First-principles data

Crystal & Space group & System & Theory & VBM depth below vacuum [eV] \\
\hline
AlGaSe$_{4}$Sr & P4/nbm & (1 0 1)-oriented surface, 7.2 Å thick layer & HSE & 6.3 \\
NbO$_{4}$Y & P2/c & (0 1 0)-oriented surface, 5.4 Å thick layer & HSEsol & 8.2 \\